* Sr8Sb5I (I-4): r2SCAN+rVV10 field gradient Vzz (I) 1.37 ×10²¹ V/m², field gradient's asymmetry (I) 0.00, quadrupole coupling size (I) 22.8 MHz, highest NQR line (I) 6.83 MHz
* C2H14N6O6P2Zn (Fdd2): r2SCAN+rVV10 shear modulus 10.1 GPa, Young's modulus 27.4 GPa, Poisson ratio 0.35, density 1.86 g/cm³, hydrostatic bulk modulus 29.8 GPa, universal anisotropy index 1.3
* Ca6Pt5Ag (Cmmm), (010) face, 14.6 Å film: HSE06 (remark: doubtful: it includes the strain energy of another functional's geometry) surface energy 0.74 J/m²
* Y6Al2CO (Fm-3m): r²SCAN bulk modulus 86 GPa
* KRb5Cu2Br4 (C2/m), on the lattice of KRb5Au2Br4: PBEsol (remark: doubtful) hole mass (harmonic mean over directions) 1.830 m_e
* ordered GeSe0.75S0.25 (P-1), point defect S_Ge, site 2i at 0.24 0.87 0.38, in the growth that favours it most: r2SCAN+rVV10 with HSE06 band edges formation energy with Fermi level at valence band top (charge +2) 2.51 eV, formation energy with Fermi level at valence band top (charge +1) 2.39 eV, formation energy with Fermi level at valence band top (charge 0) 2.02 eV, formation energy with Fermi level at valence band top (charge -1) 3.04 eV, formation energy with Fermi level at valence band top (charge -2) 3.24 eV
* Ru3Tc on top of a-HfO2: r²SCAN (remark: a learned potential made the glass) work function of the parted electrode 4.44 eV, unrelaxed work of separation 2.28 J/m²
* NbW3Se7Te (P3m1), -3% uniaxial strain along [1-100]: HSE06+D3(BJ) theoretical band gap 0.00 eV
* Sr3Pt2Bi3 (Cmcm): r2SCAN+rVV10 mean Bader basin volume (Sr) 20.2 Å³, mean Bader basin volume (Pt) 30.6 Å³, mean Bader basin volume (Bi) 34.5 Å³
* ordered Ga0.8Al0.2Sb (Cm), neutral point defect Ga_Sb (site 5 of 5), 30-atom cell: r²SCAN theoretical widest gap near the Fermi level 0.241 eV, theoretical gap between filled and empty levels 0.000 eV [measured: Ga0.8Al0.2Sb (alloy, F-43m): band gap = 0.94 eV (300 K, cast ingot, p-type 8.6e17 to 2.8e18 cm-3, optical)]
* LiNiScF6 (P42nm): HSE06 theoretical band gap 6.41 eV
* LaPdF6 (Fm-3m): r²SCAN nearest neighbours (Pd–F) 2.02 Å, nearest neighbours (La–F) 2.32 Å
* Mg3BN3 (magnesium boronitride) (P6_3/m): PBEsol lowest optical phonon at the zone centre (negative if imaginary) 233.3 cm⁻¹, mean electronic relative permittivity 5.307, mean lattice thermal conductivity at 300 K 13.85 W/(m K), lattice thermal conductivity across the c axis at 300 K 13.86 W/(m K), lattice thermal conductivity along the c axis at 300 K 13.82 W/(m K), mean lattice thermal conductivity at 300 K with a single isotope of each element 14.28 W/(m K)
* Ca3Lu4O9 (R3): r²SCAN distance to the next valence band 0.00 eV
* Nb2FeSi2 (Immm): r²SCAN states at the Fermi level per eV per atom of its element (Nb 4d) 0.57, states at the Fermi level per eV per atom of its element (Fe 3d) 1.01, states at the Fermi level per eV per atom of its element (Si 3p) 0.073
* Nb6PdAu (Pm-3): r²SCAN states at the Fermi level per eV per atom of its element (Nb 4d) 1.59, states at the Fermi level per eV per atom of its element (Pd 4d) 0.56, states at the Fermi level per eV per atom of its element (Au 5d) 0.27
* La2Mn2Si2N (C2/m): r²SCAN plasma frequency 1.29 eV, rms Fermi velocity 2.20 ×10⁵ m/s, resistivity times mean free path 70.8 ×10⁻¹⁶ Ω m², lowest plasma frequency 1.05 eV, highest plasma frequency 1.55 eV, resistivity times mean free path along best axis 48.7 ×10⁻¹⁶ Ω m²
* Ca3Pt7Si4 (C2/m): r²SCAN elastic constant (C11) 214 GPa, elastic constant (C12) 101 GPa, elastic constant (C13) 103 GPa, elastic constant (C22) 190 GPa, elastic constant (C23) 105 GPa, elastic constant (C33) 223 GPa
* Ca3Pt4Zn7 (C2/m): r²SCAN density 8.89 g/cm³, energy above competing phases 26 meV/atom, cohesive energy 3.48 eV/atom, states at Fermi level 0.39 per eV per atom
* monoclinic zirconium(IV) oxide (P2_1/c), point defect K_i: DD-RSH-CAM (remark: further charges may be stable) transition level above valence band (+1/0) 5.46 eV, transition level below conduction band (+1/0) 0.82 eV
* Na2NpF8 (I4/mmm): r²SCAN magnetisation 0.074 T
* Cu2HgSiTe3S (Cm), point defect Mg_Cu, in the growth that favours it most: r2SCAN+rVV10 with HSE06 band edges formation energy with Fermi level in mid gap 1.10 eV
* ordered AlSb0.5As0.5 (I-42d), point defect V_Sb: r2SCAN+rVV10 with HSE06 band edges (remark: further charges may be stable) emission width at 300 K (electron capture at charge 0) 0.38 eV
* ZnYGaSe2STe (P1), on the lattice of ZnInGaSe2STe: PBEsol lowest optical phonon at the zone centre (negative if imaginary) 43.38 cm⁻¹
* MgPd6In (I4mm): r²SCAN absorption of a small sphere in water (400 to 700 nm) 18 μm²/μm³, absorption of a small sphere in water (700 to 1350 nm) 4.2 μm²/μm³
* P21/c Co2Al9(001) on F-43m SiC(110), fit 4: r2SCAN+rVV10 with HSE06 band edges (remark: this method failed a lab check: a barrier's change between two metals on one substrate) electron barrier 0.833 eV, hole barrier 1.39 eV
* amorphous HfO2, Sn on Hf's site, mean over sites: HSE06 (remark: this method missed its lab check; a learned potential made the glass; only 3 of 6 sites gave a value) vertical level above valence band (charge +1 to 0) 2.63 eV, vertical level below conduction band (charge +1 to 0) 3.01 eV
* (NH4)2SnP4O13 (P-1): r2SCAN+rVV10 field gradient Vzz (Sn) 4.84 ×10²¹ V/m², field gradient's asymmetry (Sn) 0.21
* MgCr2O4 (magnesium chromite) (Fd-3m), temperature: 300, mass of: O, mass: 52.0: Boltzmann equation in r2SCAN+U, with O's mass set to 52 (remark: without scattering by spins) lattice thermal conductivity along b at 300 K by the Boltzmann equation in r2SCAN+U, with one element's mass changed 39.72 W/(m K), lattice thermal conductivity along c at 300 K by the Boltzmann equation in r2SCAN+U, with one element's mass changed 39.72 W/(m K)
* NaRhZrO4 (Imma), point defect O_i: r2SCAN with HSE06 band edges unpaired electrons (charge 0) 0.00, unpaired electrons (charge -1) 1, unpaired electrons (charge -2) 0.00
* Bi2Cr3O8 (P6_3mc), neutral point defect V_Bi, site 2b at 1/3 2/3 0, Bi-rich: r2SCAN+U unrelaxed formation energy 5.06 eV, change of net moment -3 μB
* Ca2Pt4AgGa3 (P-4m2), neutral point defect V_Pt (site 1 of 3), 30-atom cell: PBEsol density of states within about 0.4 eV of the Fermi level 0.390 states/eV per atom